{"formula": "Cr2In", "sg": "I4/mmm", "xc": "PET-MAD-S 1.6 (machine-learned potential)", "unit-cell volume (Z = 2) [Å³]": 87.39}
{"formula": "In2PAs", "sg": "P-4m2", "xc": "PET-OMat-S (machine-learned potential)", "unit-cell volume [Å³]": 112.1, "number of formula units Z": 1, "volume per atom [Å³]": 28.02}
{"formula": "Al35ZrN36", "sg": "P3m1", "xc": "r2SCAN meta-GGA", "unit-cell volume (72 atoms) [Å³]": 758.9}
{"formula": "WMo2", "sg": "P-1", "xc": "r2SCAN meta-GGA", "unit-cell volume [Å³]": 94.77, "number of atoms in the cell": 6}
{"formula": "Mg2AsI", "sg": "R3m", "xc": "DFT (PBEsol)", "unit-cell volume (hexagonal axes, 12 atoms) [Å³]": 374.7, "volume per atom [Å³]": 31.22}
{"formula": "AgBiO2", "sg": "C2/m", "xc": "mBEEF", "unit-cell volume [Å³]": 305.7, "number of formula units Z": 4}
{"formula": "Cu3Au-type Pt3In", "xc": "r2SCAN meta-GGA", "unit-cell volume [Å³]": 64.67, "number of atoms in the cell": 4}
{"formula": "chalcopyrite CuGaTe2", "sg": "I-42d", "xc": "rVV10", "unit-cell volume (16 atoms) [Å³]": 460.8}
{"formula": "Cs3Rb3NiF8", "sg": "R-3m", "xc": "r2SCAN+U", "unit-cell volume (hexagonal axes) [Å³]": 1068, "number of formula units Z": 3, "volume per atom [Å³]": 23.73}
{"formula": "tantalum phosphide (TaP)", "sg": "I41md", "xc": "PET-OMat-S (machine-learned potential)", "unit-cell volume (Z = 4) [Å³]": 127.5, "volume per atom [Å³]": 15.94}
{"formula": "GeNbCSn", "sg": "P3m1", "xc": "PET-MAD-S 1.6 (machine-learned potential)", "remark": "doubtful: it relaxed to a cell whose proportions differ from the given one's by over 8%", "unit-cell volume (Z = 1) [Å³]": 75.92}
{"formula": "NaCu2SbS4", "sg": "I-42m", "xc": "r2SCAN meta-GGA", "unit-cell volume [Å³]": 346.4, "number of formula units Z": 2, "volume per atom [Å³]": 21.65}
{"formula": "BaSrIrMg", "sg": "R3m", "xc": "DFT (PBEsol)", "unit-cell volume (hexagonal axes) [Å³]": 426.3, "number of atoms in the cell": 12, "volume per atom [Å³]": 35.52}
{"formula": "MnVNP", "sg": "Cc", "xc": "DFT (PBEsol)", "unit-cell volume (32 atoms) [Å³]": 345.1, "volume per atom [Å³]": 10.78}
{"formula": "Ba4AgAu3As2P2", "sg": "Imm2", "xc": "r2SCAN meta-GGA", "unit-cell volume [Å³]": 642.5, "number of formula units Z": 2, "volume per atom [Å³]": 26.77}
{"formula": "YSc2InN", "sg": "P4/mmm", "xc": "HSE06 hybrid DFT", "unit-cell volume (Z = 1) [Å³]": 95.82, "volume per atom [Å³]": 19.16}
{"formula": "Co3Ir", "sg": "Pmmn", "xc": "r2SCAN meta-GGA", "unit-cell volume (Z = 2) [Å³]": 94.24, "volume per atom [Å³]": 11.78}
{"formula": "Nb2MnVPt4", "sg": "Cmmm", "xc": "r2SCAN meta-GGA", "unit-cell volume [Å³]": 244.6, "number of atoms in the cell": 16, "volume per atom [Å³]": 15.29}
{"formula": "CsPd2P2", "sg": "Cmcm", "xc": "r2SCAN meta-GGA", "unit-cell volume [Å³]": 500.4, "number of formula units Z": 4, "volume per atom [Å³]": 25.02}
{"formula": "GeSi2", "sg": "P3m1", "xc": "RPBE", "unit-cell volume [Å³]": 133.8, "number of formula units Z": 2}
{"formula": "KOs2O6", "sg": "P-1", "xc": "r2SCAN+rVV10", "unit-cell volume [Å³]": 218.2, "number of formula units Z": 2, "volume per atom [Å³]": 12.12}
{"formula": "FeB-type titanium monosilicide", "sg": "Pnma", "xc": "PET-OMat-S (machine-learned potential)", "unit-cell volume (8 atoms) [Å³]": 119.6, "volume per atom [Å³]": 14.95}
{"formula": "LiSrN", "sg": "P42/mmc", "xc": "r2SCAN+rVV10", "unit-cell volume [Å³]": 107.1, "number of atoms in the cell": 6}
{"formula": "Ba2AuP", "sg": "R3m", "xc": "r2SCAN meta-GGA", "unit-cell volume (hexagonal axes) [Å³]": 442.5, "number of atoms in the cell": 12}